Computed values

When GeSiON₂ in P2₁, monoclinic (300 K) is calculated with DFT (r2SCAN), the κ_L ∥ a (within one 100 nm grain) is 16 W/(m·K), the κ_L along b in a single 100 nm grain is 16 W/(m·K) and the c-axis κ_ph within one 100 nm crystallite is 16 W/(m·K).

When NZP in R3̄c, rhombohedral (300 K) is calculated with DFT (r2SCAN), the c-axis κ_ph within one 100 nm crystallite is 1.4 W/(m·K).

When PtSnF₆ in C2/m, monoclinic (300 K) is calculated with r2SCAN+rVV10, the κ_L ∥ a (within one 100 nm grain) is 1.0 W/(m·K), the κ_L along b in a single 100 nm grain is 3.1 W/(m·K) and the c-axis κ_ph within one 100 nm crystallite is 2.4 W/(m·K).

We ran r2SCAN+rVV10 on Ba₃SrS₄ in Cmmm, orthorhombic (300 K) and found that its κ_L ∥ a (within one 100 nm grain) is 2.8 W/(m·K), its κ_L along b in a single 100 nm grain is 2.5 W/(m·K) and its c-axis κ_ph within one 100 nm crystallite is 3.0 W/(m·K).

We ran DFT (r2SCAN) on La₂B₄O₉ in P1̄, triclinic (600 K) and found that its κ_L ∥ a (within one 100 nm grain) is 2.9 W/(m·K), its κ_L along b in a single 100 nm grain is 2.2 W/(m·K) and its c-axis κ_ph within one 100 nm crystallite is 2.4 W/(m·K).

We ran r2SCAN+rVV10 on W₃MoSe₆S₂ in P3m1, trigonal (600 K) and found that its κ_L ∥ a (within one 100 nm grain) is 18 W/(m·K), its κ_L along b in a single 100 nm grain is 18 W/(m·K) and its c-axis κ_ph within one 100 nm crystallite is 0.28 W/(m·K).

We ran r2SCAN+rVV10 on HgCd₄Te₅ in R3m, rhombohedral (300 K) and found that its κ_L ∥ a (within one 100 nm grain) is 1.2 W/(m·K), its κ_L along b in a single 100 nm grain is 1.2 W/(m·K) and its c-axis κ_ph within one 100 nm crystallite is 0.61 W/(m·K).

We ran r2SCAN+U on Na4CoTeO6 in P2/c (at 600 K) and found that its κ_L ∥ a (within one 100 nm grain) is 1.6 W/(m·K), its κ_L along b in a single 100 nm grain is 1.3 W/(m·K) and its c-axis κ_ph within one 100 nm crystallite is 1.9 W/(m·K).

When MgHgSi₂As₄ in I4̄, tetragonal (600 K) is calculated with DFT (r2SCAN), the κ_L ∥ a (within one 100 nm grain) is 1.2 W/(m·K), the κ_L along b in a single 100 nm grain is 1.2 W/(m·K) and the c-axis κ_ph within one 100 nm crystallite is 0.95 W/(m·K).

We ran DFT (r2SCAN) on Zn₂GeAs₄ in Pnma, orthorhombic (600 K) and found that its κ_L ∥ a (within one 100 nm grain) is 1.3 W/(m·K), its κ_L along b in a single 100 nm grain is 1.9 W/(m·K) and its c-axis κ_ph within one 100 nm crystallite is 1.6 W/(m·K).

We ran DFT (r2SCAN) on sodium orthogermanate in P1̄, triclinic (600 K) and found that its κ_L ∥ a (within one 100 nm grain) is 1.8 W/(m·K), its κ_L along b in a single 100 nm grain is 1.8 W/(m·K) and its c-axis κ_ph within one 100 nm crystallite is 1.8 W/(m·K).

We ran DFT (r2SCAN) on Cu6TiMoSe8 in P-42m (at 300 K) and found that its κ_L ∥ a (within one 100 nm grain) is 2.7 W/(m·K), its κ_L along b in a single 100 nm grain is 2.7 W/(m·K) and its c-axis κ_ph within one 100 nm crystallite is 2.6 W/(m·K).

When Lu₆IrO₁₂ in R3̄, rhombohedral (600 K) is calculated with DFT (r2SCAN), the κ_L ∥ a (within one 100 nm grain) is 1.7 W/(m·K), the κ_L along b in a single 100 nm grain is 1.7 W/(m·K) and the c-axis κ_ph within one 100 nm crystallite is 2.1 W/(m·K).

When CuInF6 in R-3 (at 600 K) is calculated with DFT (r2SCAN), the κ_L ∥ a (within one 100 nm grain) is 2.5 W/(m·K), the κ_L along b in a single 100 nm grain is 2.5 W/(m·K) and the c-axis κ_ph within one 100 nm crystallite is 3.4 W/(m·K).

We ran r2SCAN+U on MnBO₃ in C2/c, monoclinic (300 K) and found that its κ_L ∥ a (within one 100 nm grain) is 9.3 W/(m·K), its κ_L along b in a single 100 nm grain is 15 W/(m·K) and its c-axis κ_ph within one 100 nm crystallite is 6.1 W/(m·K).

When BaYCuTe₃ in Cmcm, orthorhombic (300 K) is calculated with r2SCAN+rVV10, the κ_L ∥ a (within one 100 nm grain) is 2.0 W/(m·K), the κ_L along b in a single 100 nm grain is 0.70 W/(m·K) and the c-axis κ_ph within one 100 nm crystallite is 1.1 W/(m·K).